Calculated properties

When the oxygen-oxygen pair (O_{N}–O_{N}) in beta-Si3N4 in P63/m is calculated with HSE06 hybrid DFT (remark: the host may rearrange around O_N–O_N(-2)), the net spin moment (charge -2) is 0 μB.
When the sulfur-phosphorus pair (S_{P}–P_{In}) in zinc-blende InP in F-43m is calculated with HSE06 hybrid DFT, the net spin moment (charge +1) is 0 μB.
We ran HSE06 hybrid DFT on Bi on Si's site next to P on Si's site in diamond cubic Si in Fd-3m and found that its net spin moment (charge +2) is 0 μB, its net spin moment (charge +1) is 1 μB and its net spin moment (charge 0) is 0 μB.
We ran HSE06 hybrid DFT on the nitrogen-nitrogen pair (N_{O}–N_{O}) in monoclinic Ga2O3 and found that its net spin moment (charge +3) is 1 μB, its net spin moment (charge +2) is 0 μB, its net spin moment (charge 0) is 0 μB and its net spin moment (charge -2) is 0 μB.
We ran HSE06 hybrid DFT on N on O's site next to a vacancy of Ga in InGaZnO4 in P2/m (an ordered alloy) (remark: the host may rearrange around N_O–v_Ga(+4); N_O–v_Ga(+4) may not be converged) and found that its net spin moment (charge +4) is 0 μB.
When the nitrogen-aluminum pair (N_{Se}–Al_{Zn}) in cubic ZnSe is calculated with HSE06 hybrid DFT, the net spin moment (charge 0) is 0 μB.
We ran HSE06 hybrid DFT on the magnesium-aluminum pair (Mg_{Si}–Al_{Si}) in alpha-quartz SiO2 in P3221 and found that its net spin moment (charge -1) is 0 μB and its net spin moment (charge -2) is 1 μB.
When the vacancy-zirconium pair (V_{Sc}–Zr_{Sc}) in cubic Sc2O3 in Ia-3 is calculated with HSE06 hybrid DFT, the net spin moment (charge -2) is 0 μB.